Crystal, Symmetry, measured, Functional, net spin magnetization [T]
HfCoIr, Imma, -, r²SCAN + spin-orbit coupling, 0.46
C36 TiCo2, -, -, r²SCAN + spin-orbit coupling, 0.62
monoclinic Cr3Te4, -, saturation moment per atom 0.986 μB (monoclinic), r²SCAN + spin-orbit coupling, 0.68
Co2PdGa3, P4/mmm, -, r²SCAN + spin-orbit coupling, 0.24
Sr2CuCl6, P21/c, -, r²SCAN + spin-orbit coupling, 0.05
Co3Ni4Rh2, C2/m, -, r²SCAN + spin-orbit coupling, 1.23
Zr3TaCo8, R3m, -, r²SCAN + spin-orbit coupling, 0.65
Hf3FeNi2, Cmmm, -, r²SCAN + spin-orbit coupling, 0.17